Ni₃GeS₂ (#194) by PBEsol+DMFT -> electronic heat capacity coefficient γ 14.664 mJ/(mol K²)
Hf₂MnCo₃ (#194) by PBEsol+DMFT (remark: not the ground state) -> electronic heat capacity coefficient γ 25.500 mJ/(mol K²)
ε-TiO, -0.8% (10-10) biaxial strain by PBEsol+DMFT -> electronic heat capacity coefficient γ 0.530 mJ/(mol K²)
W₂IrRu (#65) by PBEsol+DMFT -> electronic heat capacity coefficient γ 7.864 mJ/(mol K²)
CrMoNi₈ (#83) by PBEsol+DMFT -> electronic heat capacity coefficient γ 48.19 mJ/(mol K²)
NiSe, (110) film, about 9 Å thick by PBEsol+DMFT -> electronic heat capacity coefficient γ 18.016 mJ/(mol K²)
TiVO₄ (#51) by PBEsol+DMFT -> electronic heat capacity coefficient γ 107.64 mJ/(mol K²)
ZrV₂Se₄Te₂ (#156) by PBEsol+DMFT -> electronic heat capacity coefficient γ 59.058 mJ/(mol K²)